{"formula": "CoNi4Al5", "sg": "P4/mmm, tetragonal", "xc": "r²SCAN with spin–orbit coupling", "magnetic anisotropy energy [meV per magnetic atom]": -0.012, "spin magnetisation [T]": 0.06}